First-principles data

r²SCAN+U+rVV10 shifted to the HSE06 gap run on NaPbVCl6 (P312) finished: direct-transition absorption onset at α = 1 × 10⁴ cm⁻¹ = 2.88 eV, calculated absorption onset relative to the band gap = 0.01 eV, direct-transition absorption onset at α = 10 × 10⁴ cm⁻¹ = 4.26 eV, direct optical absorption coefficient α at λ = 589 nm = 0.00 per μm, ideal solar conversion efficiency of a 0.5 micron thick PV cell without phonon-assisted absorption = 3.2 %
r²SCAN+rVV10 shifted to the HSE06 gap run on C12H16ClN3O2S (P-1) finished: direct-transition absorption onset at α = 1 × 10⁴ cm⁻¹ = 4.31 eV, calculated absorption onset relative to the band gap = 0.10 eV, direct-transition absorption onset at α = 10 × 10⁴ cm⁻¹ = 4.41 eV, direct optical absorption coefficient α at λ = 589 nm = 0.00 per μm, ideal solar conversion efficiency of a 0.5 micron thick PV cell without phonon-assisted absorption = 0.0 %
r²SCAN+U shifted to the HSE06 gap run on KSr2Cr2F11 (I4/mmm) finished: direct-transition absorption onset at α = 1 × 10⁴ cm⁻¹ = 6.87 eV, calculated absorption onset relative to the band gap = 0.91 eV, direct-transition absorption onset at α = 10 × 10⁴ cm⁻¹ = 6.90 eV, direct optical absorption coefficient α at λ = 589 nm = 0.00 per μm, ideal solar conversion efficiency of a 0.5 micron thick PV cell without phonon-assisted absorption = 0.0 %
r²SCAN+rVV10 shifted to the HSE06 gap run on SrYInCl6 (P-31c) finished: direct-transition absorption onset at α = 1 × 10⁴ cm⁻¹ = 4.62 eV, calculated absorption onset relative to the band gap = 0.20 eV, direct-transition absorption onset at α = 10 × 10⁴ cm⁻¹ = 4.77 eV, direct optical absorption coefficient α at λ = 589 nm = 0.00 per μm, ideal solar conversion efficiency of a 0.5 micron thick PV cell without phonon-assisted absorption = 0.0 %